First-principles data

According to r2SCAN, CdMnSe2 [R3m] (remark: not the ground state) has a volume of the conventional unit cell (hexagonal axes) of 327.3 Å³, a number of atoms in the cell of 12 and a volume per atom of 27.28 Å³.